DFT results

hexagonal CsLaAu2As2 (P63/mmc); r²SCAN; total magnetic moment: 0.00 μB/formula unit
Ga4Sb3As (I-42m); r²SCAN; net moment: 0.00 μB/formula unit
TiCuAl (Imma); LDA; net moment per formula unit: 0.72 μB
monoclinic MnTa6C3S6 (C2/m); r²SCAN; net magnetic moment: 0.00 μB per formula unit
double perovskite Ba2FeMoO6; RPBE; total spin moment per formula unit: 4.0 μB
trigonal Sr3HfTiMnO9 (P3m1); mTASK (remark: another spin order may be lower); total spin moment: 3.0 μB per formula unit
MoPF6 (R-3); WC (remark: another spin order may be lower); total magnetic moment: 3.00 μB/formula unit
orthorhombic Ba5H2S2I4 (Cmcm); r²SCAN; total magnetic moment: 0.00 μB/formula unit
cubic YScPd2 (Fm-3m); r²SCAN; magnetic moment: 0.00 μB per formula unit
trigonal Tl2CaO2 (P-3m1); r2SCAN+rVV10; total spin moment per formula unit: 0.00 μB
trigonal Re4Se3Te5 (P3m1); LDA; magnetic moment: 0.00 μB/formula unit
tetragonal AuCoPd2As2 (P-4m2); PBEsol+SOC (remark: another spin order may be lower); total spin moment: 1.41 μB/formula unit
La2FeGa10 (I4/mmm); r²SCAN; total magnetic moment per formula unit: 0.00 μB
tetragonal Rb2S (I41/amd); r2SCAN+rVV10; magnetic moment: 0.00 μB per formula unit
monoclinic Ti5Mn3Ge4 (C2/m); r²SCAN (remark: doubtful; another spin order may be lower); total spin moment: 6.19 μB/formula unit
Li2MnSnSe4 (I-4); r2SCAN+rVV10; magnetic moment per formula unit: 0.00 μB
monoclinic Li12Mg3Hf2Zr7N18 (C2/m); r²SCAN; net moment: 0.00 μB/formula unit
Ca2MnNi3 (R-3m); r²SCAN; net magnetic moment: 4.25 μB per formula unit
BaCa2NTe (P4/mmm); PBEsol; net magnetic moment per f.u.: 0.00 μ_B
YMnNi4 (Cmmm); r²SCAN; magnetic moment: 4.83 μB per formula unit
orthorhombic RbKFe2F8 (Pmmn); PBE+U; net magnetic moment: 0.00 μB/formula unit
orthorhombic MgB4 (Pnma); r²SCAN; total magnetic moment: 0.00 μB per formula unit
monoclinic Rb8In27Sb19 (C2); r2SCAN+rVV10; magnetic moment: 0.00 μB/formula unit
tetragonal Sr2CaGeN (P4/mmm); r2SCAN+rVV10; net magnetic moment: 0.12 μB/formula unit